compound, space group, method, result
monoclinic Ba-Mg-Pd compound BaMg11Pd, C2/m, r2SCAN, mean Bader basin volume (Ba) 30.5 Å³; mean Bader basin volume (Mg) 18.0 Å³; mean Bader basin volume (Pd) 66.2 Å³
monoclinic Br3CsRe6S8, P21/c, r2SCAN, mean Bader basin volume (Cs) 43.3 Å³; mean Bader basin volume (Re) 13.4 Å³; mean Bader basin volume (S) 26.3 Å³; mean Bader basin volume (Br) 39.3 Å³
Mg5Ir6Sn, Cmmm, r2SCAN, mean Bader basin volume (Mg) 4.8 Å³; mean Bader basin volume (Ir) 23.8 Å³; mean Bader basin volume (Sn) 13.9 Å³
tetragonal Mn-Pd-Zn compound MnPd3Zn2, P4/mmm, r2SCAN, mean Bader basin volume (Mn) 11.5 Å³; mean Bader basin volume (Pd) 17.1 Å³; mean Bader basin volume (Zn) 11.2 Å³
orthorhombic V-Rh-Pt compound V3Rh2Pt3, Immm, r2SCAN, mean Bader basin volume (V) 9.5 Å³; mean Bader basin volume (Rh) 14.9 Å³; mean Bader basin volume (Pt) 18.3 Å³
Ca2Mg3Cd, P63/mmc, r2SCAN, mean Bader basin volume (Ca) 17.6 Å³; mean Bader basin volume (Mg) 23.7 Å³; mean Bader basin volume (Cd) 55.3 Å³
orthorhombic Y-Sc-Zn compound Y3Sc2Zn3, Immm, r2SCAN, mean Bader basin volume (Y) 18.4 Å³; mean Bader basin volume (Sc) 18.3 Å³; mean Bader basin volume (Zn) 29.5 Å³
rock-salt SnS, Fm-3m, r2SCAN, mean Bader basin volume (Sn) 22.3 Å³; mean Bader basin volume (S) 26.7 Å³
triclinic C18H12N2O4Zn, P-1, r2SCAN+rVV10, mean Bader basin volume (N) 13.7 Å³; mean Bader basin volume (H) 6.0 Å³; mean Bader basin volume (Zn) 9.3 Å³; mean Bader basin volume (C) 10.3 Å³; mean Bader basin volume (O) 15.9 Å³
tetragonal Mo-Ni-Zn compound MoNi6Zn, P4/mmm, r2SCAN, mean Bader basin volume (Mo) 12.6 Å³; mean Bader basin volume (Ni) 11.1 Å³; mean Bader basin volume (Zn) 10.7 Å³
monoclinic Ta-Sn compound Ta4Sn, C2/m, r2SCAN, mean Bader basin volume (Ta) 18.0 Å³; mean Bader basin volume (Sn) 21.6 Å³
triclinic BO3Sm, P-1, r2SCAN, mean Bader basin volume (Sm) 14.8 Å³; mean Bader basin volume (B) 1.5 Å³; mean Bader basin volume (O) 14.1 Å³